Calculated properties

Q: What does r2SCAN+U give for Bi4MnFe3O12 (P1, triclinic)?
A: The elastic stiffness constant C45 is -1.4 GPa, the elastic stiffness constant C46 is 0.7 GPa and the elastic stiffness constant C56 is 16.2 GPa.

Task: estimate the r2SCAN+U result for Pb2V3O9 (P1, triclinic).
Answer: elastic stiffness constant C45 -0.6 GPa, elastic stiffness constant C46 3.6 GPa and elastic stiffness constant C56 -0.8 GPa

Q: What does r2SCAN give for Cu3(PO4)2 (R3, rhombohedral)?
A: The elastic stiffness constant C15 is 2.3 GPa.

Task: estimate the r2SCAN+rVV10 result for C4H16Br3CeO4 (P-1).
Answer: elastic stiffness constant C45 3.4 GPa, elastic stiffness constant C46 1.5 GPa and elastic stiffness constant C56 1.4 GPa

Q: What does r2SCAN give for AgPt(SO4)2 (C2/m, monoclinic)?
A: The elastic stiffness constant C44 is 27.8 GPa, the elastic stiffness constant C55 is 11.2 GPa, the elastic stiffness constant C66 is 16.0 GPa, the elastic stiffness constant C15 is 10.4 GPa, the elastic stiffness constant C25 is 11.9 GPa and the elastic stiffness constant C35 is 13.2 GPa.

Q: What does r2SCAN give for Ti3WC4 (I4/mmm, tetragonal)?
A: The elastic stiffness constant C11 is 643 GPa, the elastic stiffness constant C12 is 133 GPa, the elastic stiffness constant C13 is 131 GPa, the elastic stiffness constant C33 is 630 GPa, the elastic stiffness constant C44 is 209 GPa and the elastic stiffness constant C66 is 210 GPa.

Task: estimate the r2SCAN result for Li2Ca2P6O18·8H2O (P-1, triclinic).
Answer: elastic stiffness constant C44 21.3 GPa, elastic stiffness constant C55 19.9 GPa, elastic stiffness constant C66 17.8 GPa, elastic stiffness constant C14 5.0 GPa, elastic stiffness constant C15 -1.6 GPa and elastic stiffness constant C16 -0.8 GPa

Q: What does r2SCAN give for Y6PN2S3 (C2/m)?
A: The elastic stiffness constant C44 is 103 GPa, the elastic stiffness constant C55 is 69.3 GPa, the elastic stiffness constant C66 is 64.3 GPa, the elastic stiffness constant C15 is 19.6 GPa, the elastic stiffness constant C25 is -9.1 GPa and the elastic stiffness constant C35 is -6.0 GPa.

Task: estimate the r2SCAN+rVV10 result for stannite Cu2CdGeTe4.
Answer: elastic stiffness constant C11 74.1 GPa, elastic stiffness constant C12 45.3 GPa, elastic stiffness constant C13 45.0 GPa, elastic stiffness constant C33 70.9 GPa, elastic stiffness constant C44 30.8 GPa and elastic stiffness constant C66 31.9 GPa

Task: estimate the r2SCAN+rVV10 result for CrPSeS3 (C2/m, monoclinic).
Answer: elastic stiffness constant C11 119 GPa, elastic stiffness constant C12 34.3 GPa, elastic stiffness constant C13 10.1 GPa, elastic stiffness constant C22 78.1 GPa, elastic stiffness constant C23 10.8 GPa and elastic stiffness constant C33 32.9 GPa

Q: What does r2SCAN give for Sr3Al2Si4 (C2/m, monoclinic)?
A: The elastic stiffness constant C46 is -1.8 GPa.

Q: What does r2SCAN+U+rVV10 give for MoOF (C2/m, monoclinic)?
A: The elastic stiffness constant C46 is -41.4 GPa.

Task: estimate the r2SCAN+rVV10 result for Ba2OSe (Pmn21, orthorhombic).
Answer: elastic stiffness constant C11 88.5 GPa, elastic stiffness constant C12 32.1 GPa, elastic stiffness constant C13 28.1 GPa, elastic stiffness constant C22 80.8 GPa, elastic stiffness constant C23 37.7 GPa and elastic stiffness constant C33 73.7 GPa

Q: What does r2SCAN give for MnCoAs2 (Pmc21, orthorhombic)?
A: The elastic stiffness constant C11 is 157 GPa, the elastic stiffness constant C12 is 40.0 GPa, the elastic stiffness constant C13 is 57.9 GPa, the elastic stiffness constant C22 is 147 GPa, the elastic stiffness constant C23 is 56.7 GPa and the elastic stiffness constant C33 is 189 GPa.

Q: What does r2SCAN give for alpha-LiPrW2O8?
A: The elastic stiffness constant C24 is 10.7 GPa, the elastic stiffness constant C25 is -5.7 GPa, the elastic stiffness constant C26 is 1.3 GPa, the elastic stiffness constant C34 is -0.1 GPa, the elastic stiffness constant C35 is -6.5 GPa and the elastic stiffness constant C36 is 17.4 GPa.

Q: What does r2SCAN give for Cu6Au5Ga (Cmmm, orthorhombic)?
A: The elastic stiffness constant C44 is 56.5 GPa, the elastic stiffness constant C55 is 56.1 GPa and the elastic stiffness constant C66 is 33.2 GPa.